First-principles data

Task: estimate the PBEsol result for hexagonal Al4SiC4 (element: Si) (remark: with PBEsol standing in).
Answer: largest ²⁹Si shielding span 3 ppm

Q: What does GW (G₀W₀@HSE06) give for Cu2HgSnTe2Se2 [#5]?
A: The renormalisation factor Z at the valence-band maximum is 0.71 and the QP weight at the CBM is 0.74.

Task: estimate the r2SCAN+U result for the zinc vanadium oxide ZnV2O4 [#1].
Answer: opposite-spin valence band edge below the VBM 0.00 eV and opposite-spin conduction band edge above the CBM 0.03 eV

Q: What does r2SCAN+U give for CrTa2O5N [P21]?
A: The b-axis hole mass mh,b is 1.6 m_0, the hole effective mass along a direction 9° from [101] is 19 m_0 and the hole effective mass along a direction 27° from [10−1] is 24 m_0.

Task: estimate the r2SCAN+rVV10 result for spinel MgAl2Se4.
Answer: calculated direct band gap 2.23 eV

Task: estimate the r²SCAN result for Sb3S2 [#166].
Answer: lowest zone-center optical phonon frequency (negative if imaginary) 29.06 1/cm

Q: What does PBEsol give for the zirconium germanide Zr5Ge3 [#193] (biaxially strained by +1% in the (0001) plane)?
A: The density of states N(E) averaged over approximately EF ± 0.4 eV is 0.534 states/eV per atom, the energy relative to the unstrained structure is 3.745 meV/atom and the average in-plane stress (σxx + σyy)/2 (tensile > 0) is 3.213 GPa.

Q: What does r2SCAN+DMFT at 600 K with a fixed double counting, paramagnetic give for cubic VFeSb?
A: The largest DMFT instantaneous local moment m_inst along the spin quantisation axis is 1.81 μ_B and the largest screened local moment along one axis from paramagnetic DMFT is 0.05 μ_B.

Task: estimate the r²SCAN result for intermetallic Pt4Cu3Al2 [#164].
Answer: imaginary part of the interband dielectric function at 0.5 eV 30, imaginary part of the interband dielectric function at 0.75 eV 46, imaginary part of the interband dielectric function at 1 eV 35, imaginary part of the interband dielectric function at 1.25 eV 33, imaginary part of the interband dielectric function at 1.5 eV 26 and imaginary part of the interband dielectric function at 2 eV 14

Q: What does r²SCAN give for Ti6PdIn [Pm-3]?
A: The max. atomic moment is 0.37 μ_B, the magnetization is 0.00 T, the magnitude of the spin polarization at the Fermi level is 0.00 % and the energy change from FM to the most stable non-FM ordering is -6 meV per magnetic atom.

Task: estimate the r2SCAN+U result for the potassium vanadium oxide K2VO3 [#63].
Answer: formation energy -2.29 eV per atom

Task: estimate the GAM result for Ga3AlAs2Sb2 [R3m].
Answer: lowest zone-center optical phonon frequency (negative if imaginary) 44.18 1/cm

Q: What does PBEsol give for the nickel zinc carbide Ni3ZnC [#221] (biaxially strained by +1.6% in the (001) plane)?
A: The density of states N(E) averaged over approximately EF ± 0.2 eV is 0.947 states/eV per atom, the energy relative to the unstrained structure is 6.961 meV/atom and the average in-plane stress (σxx + σyy)/2 (tensile > 0) is 6.553 GPa.

Q: What does r²SCAN give for SrMg6Ag4 [P-6m2]?
A: The single-crystal elastic constant C11 is 66.8 GPa, the single-crystal elastic constant C12 is 42.9 GPa, the single-crystal elastic constant C13 is 40.4 GPa, the single-crystal elastic constant C33 is 67.2 GPa and the single-crystal elastic constant C44 is 23.0 GPa.

Q: What does r²SCAN give for the barium iridium oxide Ba4Ir3O10 [#14]?
A: The number of 5p electrons per barium atom in filled states is 5.9, the centroid of the occupied Ba 5p PDOS (EF = 0) is -12.19 eV, the number of 5d electrons per iridium atom in filled states is 6.7, the centroid of the occupied Ir 5d PDOS (EF = 0) is -3.87 eV, the number of 2p electrons per oxygen atom in filled states is 5.0 and the centroid of the occupied O 2p PDOS (EF = 0) is -3.89 eV.

Q: What does HSE06 give for Rb3Tl3CaBr8 [R-3m]?
A: The calculated direct band gap is 4.61 eV, the calculated electronic band gap Eg with SOC included is 4.15 eV and the calculated Eg^dir (with SOC) is 4.37 eV.

Q: What does r2SCAN+rVV10 give for the zinc tin antimonide Zn2SnSb2 [#63]?
A: The mass per unit volume is 5.84 g/cm3, the signed distance to the hull of all other phases (positive above) is 38 meV/atom, the cohesive energy per atom is 2.51 eV per atom and the N(EF) is 0.05 per eV per atom.

Task: estimate the PBEsol result for ordered In0.25Ga0.75N [#25] (remark: doubtful).
Answer: average ε∞ 6.895 and isotropically averaged refractive index n(λ → ∞) 2.626

Task: estimate the r2SCAN + SOC result for CsNa2SbCl6 [#146].
Answer: valence-band spin-splitting energy 12 meV, conduction-band split-off energy 0.55 eV, conduction-band spin splitting 22 meV and conduction-band spin-splitting coefficient α 0.20 eV Å

Task: estimate the r²SCAN result for LaAgGa2Al4 [P4/mmm].
Answer: Al quadrupolar coupling magnitude 5.38 MHz and highest nuclear quadrupole resonance frequency of aluminum 1.52 MHz

Task: estimate the PBEsol0 result for GaAlAsSb [R3m].
Answer: atomic volume 25.3 Å³ per atom

Q: What does r²SCAN give for BaUO2(PO4)F [#14]?
A: The average on-site IFC (Ba) is 80 N/m, the average on-site IFC (U) is 749 N/m, the average on-site IFC (P) is 988 N/m, the average on-site IFC (O) is 297 N/m and the average on-site IFC (F) is 81 N/m.

Q: What does LDA give for the calcium oxide CaO4 [#10]?
A: The lowest zone-center optical phonon frequency (negative if imaginary) is 73.36 1/cm.

Q: What does r2SCAN + SOC give for electrons in MgGeP2 [P-4m2] (remark: The undoped crystal's own electrons and holes change the coefficient by 10 μV/K or more up to 10¹⁸ per cm³ at 600 K and up to 10¹⁹ at 900 K, and the second set's often at heavier doping and lower temperature too. Those values hang on the gap, and on giving electrons and holes the same relaxation time. r2SCAN usually makes a gap too narrow. HSE06 gives these bands a gap of 1.01 eV)?
A: The max. power factor/τ (T = 300 K) is 6.5 ×10¹⁰ W/(m K² s), the max. power factor/τ (T = 600 K) is 29 ×10¹⁰ W/(m K² s) and the max. power factor/τ (T = 900 K) is 64 ×10¹⁰ W/(m K² s).

Q: What does HSE06 give for the beryllium tungsten nitride Be3WN4 [#31]?
A: The calculated direct band gap is 4.54 eV, the calculated electronic band gap Eg with SOC included is 4.13 eV, the mass per unit volume is 6.27 g/cm3 and the signed distance to the hull of all other phases (positive above) is 47 meV/atom.

Task: estimate the r2SCAN shifted to the HSE06 gap result for the strontium lanthanum tantalum oxide Sr3LaTa3O12 [#160].
Answer: refractive index n (λ → ∞) 2.08, high-frequency dielectric constant ε∞ 4.31, n(589 nm) 2.12, birefringence Δn at long wavelengths 0.054, birefringence at 589 nm 0.058 and Abbe no. 33

Q: What does r²SCAN give for Na2RaSi2O6 [#4]?
A: The nearest-neighbour bond length d(Si–O) is 1.60 Å, the nearest-neighbour bond length d(Na–O) is 2.27 Å and the nearest-neighbour bond length d(Ra–O) is 2.76 Å.

Task: estimate the r²SCAN result for BaBe2(PO4)2 [P-3m1].
Answer: electron DOS mass mde 0.68 m_0, effective density of states in the conduction band at 300 K 1.4e+19 per cm³, energy difference between the first and second conduction bands 1.43 eV, effective mass (holes) 1.7 m_0, m*_DOS,h 3.3 m_0 and hole effective density of states (Nv) at 300 K 1.5e+20 per cm³

Task: estimate the r2SCAN+rVV10 result for a 2D sheet of PdTeO3 [#11] (N = 2 layers).
Answer: average nearest-neighbour interatomic distance 1.919 Å, vertical distance between the top and bottom atoms 10.56 Å and average interlayer spacing 6.221 Å

Q: What does r²SCAN give for CsLi2(OH)3 [P21/m]?
A: The number of 5p electrons per cesium atom in filled states is 5.9, the cesium 5p band centre (filled states only, valence band top at zero) is -6.46 eV, the number of 2p electrons per oxygen atom in filled states is 5.2, the oxygen 2p band centre (filled states only, valence band top at zero) is -1.57 eV, the number of 1s electrons per hydrogen atom in filled states is 0.3 and the hydrogen 1s band centre (filled states only, valence band top at zero) is -4.52 eV.

Q: What does r2SCAN with HSE06 band edges give for a VSi2 contact on GaP(001) (remark: this method failed a lab check: a barrier's change between two contacts on one III–V crystal; this method failed a lab check: a barrier's change between two nitrides or other such compounds on Si or Ge)?
A: The n-SBH is 1.28 eV and the p-SBH is 0.95 eV.

Task: estimate the r2SCAN+rVV10 result for the rubidium gold hydride RbAuH [#65].
Answer: E(VB) − E(VB−1) 1.66 eV